Computed values

r²SCAN run on Ba2AuZnGe2 [P-6m2] finished: abs(CQ) for Zn = 28.8 MHz, highest pure quadrupole resonance frequency of zinc = 8.65 MHz